DFT results

CuPt-ordered InGaAs2 in R3m was studied in GGA-PBE, where its unit-cell volume (hexagonal axes, 12 atoms) equals 320.5 Å³ and its volume per atom equals 26.71 Å³.
Within OFR2, UWN4 in P4/mmm is found to have a unit-cell volume of 65.31 Å³, a number of formula units Z of 1 and a volume per atom of 10.88 Å³.
Within r2SCAN meta-GGA, Hg2BeTe2Se in Cm is found to have a unit-cell volume of 697.1 Å³ and a number of formula units Z of 4.
Tl8V4Y in I4/mmm was studied in GGA-PBE, where its unit-cell volume equals 595.7 Å³ and its number of formula units Z equals 2.
Cd4S3Te in Pm was studied in HSE06 hybrid DFT, where its unit-cell volume equals 221.8 Å³ and its number of formula units Z equals 1.
Hg5CsCl11 in C2/m was studied in r2SCAN+rVV10, where its unit-cell volume equals 941.8 Å³ and its number of formula units Z equals 2.
Within r2SCAN meta-GGA, La4Ga6O15 in Ima2 is found to have a unit-cell volume (Z = 4) of 1357 Å³.
GaIn3P3As in Cm was studied in GGA-PBE, where its unit-cell volume equals 411.1 Å³ and its number of atoms in the cell equals 16.